[PBEsol] AlGaIn₂Se₄ in I4̄, #82: cell volume V = 421.0 Å³, number of atoms in the cell = 16
[r²SCAN] AuNb₂ in I4/mcm, #140: unit cell volume = 220.1 Å³, number of atoms in the cell = 12, volume per atom = 18.34 Å³
[PET-MAD-S 1.6 (machine-learned potential)] Rb3AlF6 in I4/m: volume of the conventional unit cell (20 atoms) = 344.8 Å³
[PBEsol] Zn₄Cd₄Se₇Te in Pmm2, #25: volume of the conventional unit cell (16 atoms) = 413.8 Å³
[r²SCAN+rVV10] SnGeBr8 in F-43m: conventional cell volume = 1405 Å³, number of formula units Z = 4, volume per atom = 35.13 Å³
[PBEsol] LaO₃ in Cmcm, #63: unit-cell volume = 209.6 Å³, number of atoms in the cell = 16
[PET-OMat-S (machine-learned potential)] TaNi3 in Pmmn: unit cell volume = 98.26 Å³, number of formula units Z = 2, volume per atom = 12.28 Å³
[r²SCAN] SrFeRhP2 in I-4m2: unit cell volume (10 atoms) = 175.4 Å³
[HISS] Al₂CuNiCo in P3m1, #156: conventional cell volume (Z = 1) = 64.01 Å³
[PBE] Ir₂Os₃Hf₃Y₂ in P4mm, #99: conventional cell volume (Z = 1) = 184.7 Å³, volume per atom = 18.47 Å³
[r²SCAN] NiCo₆Mn in Fm3̄m, #225: cell volume V = 359.7 Å³, number of atoms in the cell = 32
[MACE-MPA-0 (machine-learned potential)] Cu₄BaSe₃ in Cmcm, #63: unit cell volume = 662.4 Å³, number of atoms in the cell = 32
[r²SCAN] Ga₄Zn₃AuBa₂ in P4̄m2, #115: conventional cell volume (10 atoms) = 222.2 Å³
[SevenNet-0 (machine-learned potential)] In₃TlSb₄ in P3m1, #156: volume of the conventional unit cell = 297.6 Å³, number of atoms in the cell = 8
[MACE-MPA-0 (machine-learned potential)] Al₄NiRhMo₂ in R3̄m, #166: cell volume V (hexagonal axes, Z = 3) = 332.0 Å³
[r²SCAN] CdSnP2 in Amm2: cell volume (Z = 8) = 825.4 Å³
[r²SCAN+D3] V₄Ba₂Te₃O₁₈ in C2/c, #15: volume of the conventional unit cell (Z = 4) = 1606 Å³, volume per atom = 14.87 Å³
[r²SCAN] InYBi₂O₆ in Pc, #7: unit cell volume (20 atoms) = 295.7 Å³, volume per atom = 14.78 Å³
[PBEsol] GaInAu₂S₄ in I4̄, #82: cell volume V = 354.3 Å³, number of formula units Z = 2, volume per atom = 22.14 Å³
[r²SCAN+U] quadruple perovskite Fe₄Cu₃NdO₁₂: unit-cell volume = 406.0 Å³, number of atoms in the cell = 40
[r²SCAN+rVV10] K2PtSe2 in Immm: volume of the unit cell = 263.9 Å³, number of formula units Z = 2
[HSE06] BiK₂Rb in Fm3̄m, #225: volume of the conventional unit cell = 664.2 Å³, number of atoms in the cell = 16
[vdW-DF3-opt2] Bi₃TeO₉B in P6₃, #173: volume of the conventional unit cell (28 atoms) = 392.6 Å³, volume per atom = 14.02 Å³
[PET-OMat-S (machine-learned potential)] In₃Ca₄ in R3̄, #148: volume of the conventional unit cell (hexagonal axes) = 1264 Å³, number of atoms in the cell = 42
[PBEsol] Ni₂Pt₃MnFe₂ in Pmmm, #47: conventional cell volume = 102.9 Å³, number of atoms in the cell = 8, volume per atom = 12.86 Å³
[AM05] rock salt ScP in Fm3̄m, #225: unit cell volume = 144.7 Å³, number of formula units Z = 4
[r²SCAN+rVV10] CrMnNaTe₂ in I4̄m2, #119: volume of the unit cell = 262.8 Å³, number of formula units Z = 2
[r²SCAN] Zn₃SSeTe in Cm, #8: volume of the unit cell = 280.9 Å³, number of formula units Z = 2, volume per atom = 23.41 Å³
[r²SCAN] Pt4Pd6LiZn in I4/mmm: unit-cell volume (Z = 2) = 347.9 Å³
[MACE-MPA-0 (machine-learned potential)] Au₅SiP in P4/mmm, #123: unit-cell volume = 127.5 Å³, number of atoms in the cell = 7
[HSE06] WTiZnO₆ in P1, #1: cell volume (9 atoms) = 111.2 Å³, volume per atom = 12.36 Å³
[r²SCAN] In₄S₅Te in C2/m, #12: unit cell volume (20 atoms) = 493.8 Å³